DFT results

| compound | space group | functional | remark | result | measured |
|---|---|---|---|---|---|
| cubic InAgCuSc | F-43m, cubic | r²SCAN | - | energy above hull 36 meV/atom; cohesive energy 3.61 eV/atom; states at Fermi level 0.37 per eV per atom; unenhanced Sommerfeld coefficient 3.48 mJ/(mol K²); density 7.77 g/cm³ | - |
| hexagonal Hg3Rb5F12 | P-62m, hexagonal | r²SCAN | - | energy above hull 3 meV/atom; cohesive energy 3.03 eV/atom; states at Fermi level 0.39 per eV per atom; unenhanced Sommerfeld coefficient 18.6 mJ/(mol K²); density 5.31 g/cm³; formation energy with spin-orbit coupling -2.243 eV/atom | - |
| Na3ThPu2Se6 | C2/m | r2SCAN+rVV10 | - | energy above hull 8 meV/atom; cohesive energy 4.56 eV/atom; states at Fermi level 0.69 per eV per atom; unenhanced Sommerfeld coefficient 19.7 mJ/(mol K²); density 6.52 g/cm³; formation energy with spin-orbit coupling -1.757 eV/atom | - |
| Mn2NiIn | F-43m | r²SCAN | - | energy above hull 70 meV/atom; cohesive energy 3.48 eV/atom; states at Fermi level 0.46 per eV per atom; unenhanced Sommerfeld coefficient 4.36 mJ/(mol K²); density 7.90 g/cm³ | - |
| cubic Zn4RuY | F-43m, cubic | r²SCAN | - | energy above hull 0.0 meV/atom; cohesive energy 3.05 eV/atom; states at Fermi level 0.53 per eV per atom; unenhanced Sommerfeld coefficient 7.50 mJ/(mol K²); density 8.11 g/cm³ | - |
| Sr3Pd6Bi2Sb | P-3m1 | r²SCAN | - | energy above hull 57 meV/atom; cohesive energy 3.77 eV/atom; states at Fermi level 0.34 per eV per atom; unenhanced Sommerfeld coefficient 9.7 mJ/(mol K²); density 8.30 g/cm³; formation energy with spin-orbit coupling -0.669 eV/atom | - |
| Ag2NiInF8 | P2/m | r2SCAN+U | - | energy above hull 46 meV/atom; states at Fermi level 0.17 per eV per atom; unenhanced Sommerfeld coefficient 4.9 mJ/(mol K²); density 5.21 g/cm³ | - |
| tetragonal InLa5S4 | I4/m, tetragonal | r2SCAN+rVV10 | - | energy above hull 74 meV/atom; cohesive energy 5.64 eV/atom; states at Fermi level 0.40 per eV per atom; unenhanced Sommerfeld coefficient 9.5 mJ/(mol K²); density 5.72 g/cm³ | - |
| orthorhombic GaZn2Ag | Imm2, orthorhombic | r²SCAN | - | energy above hull 83 meV/atom; cohesive energy 2.12 eV/atom; states at Fermi level 0.29 per eV per atom; unenhanced Sommerfeld coefficient 2.72 mJ/(mol K²); density 8.17 g/cm³ | - |
| tetragonal AuMoV2 | P4/mmm, tetragonal | r²SCAN | - | energy above hull 69 meV/atom; cohesive energy 4.67 eV/atom; states at Fermi level 0.50 per eV per atom; unenhanced Sommerfeld coefficient 4.68 mJ/(mol K²); density 10.91 g/cm³; formation energy with spin-orbit coupling -0.092 eV/atom | - |
| CoIr4Ga3 | I4/mmm | r²SCAN | - | energy above hull 0.0 meV/atom; cohesive energy 5.56 eV/atom; states at Fermi level 0.18 per eV per atom; unenhanced Sommerfeld coefficient 3.36 mJ/(mol K²); density 15.86 g/cm³; formation energy with spin-orbit coupling -0.313 eV/atom | - |
| monoclinic AuAgLa2 | P21/m, monoclinic | r²SCAN | - | energy above hull 0.0 meV/atom; cohesive energy 4.12 eV/atom; states at Fermi level 0.68 per eV per atom; unenhanced Sommerfeld coefficient 6.44 mJ/(mol K²); density 8.58 g/cm³; formation energy with spin-orbit coupling -0.601 eV/atom | - |
| hexagonal AuMn4GeN2 | P-6m2, hexagonal | r²SCAN | - | energy above hull 61 meV/atom; cohesive energy 4.13 eV/atom; states at Fermi level 0.32 per eV per atom; unenhanced Sommerfeld coefficient 5.92 mJ/(mol K²); density 8.50 g/cm³; formation energy with spin-orbit coupling -0.404 eV/atom | - |
| tetragonal Ir2Nb2Ca | I4/mmm, tetragonal | r²SCAN | - | energy above hull 0.0 meV/atom; cohesive energy 6.39 eV/atom; states at Fermi level 0.53 per eV per atom; unenhanced Sommerfeld coefficient 6.30 mJ/(mol K²); density 9.84 g/cm³; formation energy with spin-orbit coupling -0.553 eV/atom | - |
| YZr2Al6 | P6/mmm | r²SCAN | - | energy above hull 103 meV/atom; cohesive energy 4.61 eV/atom; states at Fermi level 0.31 per eV per atom; unenhanced Sommerfeld coefficient 6.66 mJ/(mol K²); density 4.25 g/cm³ | - |
| rhombohedral Rh3La4 | R-3m, rhombohedral | r²SCAN | - | energy above hull 82 meV/atom; cohesive energy 5.23 eV/atom; states at Fermi level 0.36 per eV per atom; unenhanced Sommerfeld coefficient 5.95 mJ/(mol K²); density 7.94 g/cm³ | - |
| tetragonal Ni9Mn2Mg | P4/mmm, tetragonal | r²SCAN | - | energy above hull 38 meV/atom; cohesive energy 4.31 eV/atom; states at Fermi level 0.54 per eV per atom; unenhanced Sommerfeld coefficient 15.4 mJ/(mol K²); density 8.09 g/cm³ | - |
| tetragonal BiAu2Ho5 | I4/mcm, tetragonal | r²SCAN | 4f levels left out | energy above hull 11 meV/atom; states at Fermi level 0.78 per eV per atom; unenhanced Sommerfeld coefficient 14.72 mJ/(mol K²); density 11.26 g/cm³; formation energy with spin-orbit coupling -0.816 eV/atom | - |
| orthorhombic CuLaSrSi3 | Fmmm, orthorhombic | r²SCAN | - | energy above hull 27 meV/atom; cohesive energy 4.59 eV/atom; states at Fermi level 0.41 per eV per atom; unenhanced Sommerfeld coefficient 5.76 mJ/(mol K²); density 4.71 g/cm³ | - |
| monoclinic Pt3RhTi | C2/m, monoclinic | r²SCAN | - | energy above hull 75 meV/atom; cohesive energy 6.11 eV/atom; states at Fermi level 0.86 per eV per atom; unenhanced Sommerfeld coefficient 10.15 mJ/(mol K²); density 16.43 g/cm³; formation energy with spin-orbit coupling -0.661 eV/atom | - |
| monoclinic Mo2SrH8 | Cm, monoclinic | r²SCAN | - | energy above hull 55 meV/atom; cohesive energy 3.01 eV/atom; states at Fermi level 0.16 per eV per atom; unenhanced Sommerfeld coefficient 4.2 mJ/(mol K²); density 4.55 g/cm³ | - |
| monoclinic Ga2InAu3 | P21/m, monoclinic | r²SCAN | - | energy above hull 58 meV/atom; cohesive energy 3.24 eV/atom; states at Fermi level 0.31 per eV per atom; unenhanced Sommerfeld coefficient 4.38 mJ/(mol K²); density 11.82 g/cm³; formation energy with spin-orbit coupling -0.192 eV/atom | - |
| tetragonal Ga5Rh4Fe | P4/mmm, tetragonal | r²SCAN | - | energy above hull 44 meV/atom; cohesive energy 4.64 eV/atom; states at Fermi level 0.28 per eV per atom; unenhanced Sommerfeld coefficient 6.7 mJ/(mol K²); density 10.12 g/cm³ | - |
| tetragonal PdNi3 | I4/mmm, tetragonal | r²SCAN | - | energy above hull 48 meV/atom; cohesive energy 4.47 eV/atom; states at Fermi level 1.25 per eV per atom; unenhanced Sommerfeld coefficient 11.76 mJ/(mol K²); density 9.99 g/cm³ | - |
| Mg6PtCu2 | Immm | r²SCAN | - | energy above hull 57 meV/atom; cohesive energy 2.91 eV/atom; states at Fermi level 0.36 per eV per atom; unenhanced Sommerfeld coefficient 7.74 mJ/(mol K²); density 4.88 g/cm³; formation energy with spin-orbit coupling -0.266 eV/atom | - |
| orthorhombic Sn2HfCuS5 | Cmc21, orthorhombic | r²SCAN | - | energy above hull 98 meV/atom; cohesive energy 4.33 eV/atom; states at Fermi level 0.42 per eV per atom; unenhanced Sommerfeld coefficient 8.82 mJ/(mol K²); density 5.51 g/cm³; formation energy with spin-orbit coupling -0.815 eV/atom | - |
| hexagonal IrMgSc | P-62m, hexagonal | r²SCAN | - | energy above hull 94 meV/atom; cohesive energy 4.94 eV/atom; states at Fermi level 0.45 per eV per atom; unenhanced Sommerfeld coefficient 3.15 mJ/(mol K²); density 7.94 g/cm³; formation energy with spin-orbit coupling -0.631 eV/atom | - |
| orthorhombic Ir3Rh3Ti2 | Pmmm, orthorhombic | r²SCAN | - | energy above hull 1 meV/atom; cohesive energy 6.61 eV/atom; states at Fermi level 0.70 per eV per atom; unenhanced Sommerfeld coefficient 13.20 mJ/(mol K²); density 14.44 g/cm³; formation energy with spin-orbit coupling -0.731 eV/atom | - |
| cubic SnMn3 | Pm-3n, cubic | r²SCAN | - | energy above hull 51 meV/atom; cohesive energy 3.24 eV/atom; states at Fermi level 0.63 per eV per atom; unenhanced Sommerfeld coefficient 5.96 mJ/(mol K²); density 7.02 g/cm³; formation energy with spin-orbit coupling -0.004 eV/atom | SnMn3 (P63/mmc): Sommerfeld coefficient = 32.48 mJ/(mol K²) (single crystal, fit over 2-15 K, low-temperature specific heat) |
| Y4CuIn | C2/c | r²SCAN | - | energy above hull 92 meV/atom; cohesive energy 4.04 eV/atom; states at Fermi level 0.75 per eV per atom; unenhanced Sommerfeld coefficient 10.56 mJ/(mol K²); density 5.31 g/cm³ | - |
| Y2ThSi4 | Immm | r²SCAN | - | energy above hull 0.0 meV/atom; cohesive energy 5.49 eV/atom; states at Fermi level 0.36 per eV per atom; unenhanced Sommerfeld coefficient 6.02 mJ/(mol K²); density 5.86 g/cm³; formation energy with spin-orbit coupling -0.800 eV/atom | - |
| orthorhombic Ru3Nb13 | Amm2, orthorhombic | r²SCAN | - | energy above hull 29 meV/atom; cohesive energy 6.57 eV/atom; states at Fermi level 0.62 per eV per atom; unenhanced Sommerfeld coefficient 23.4 mJ/(mol K²); density 9.18 g/cm³ | - |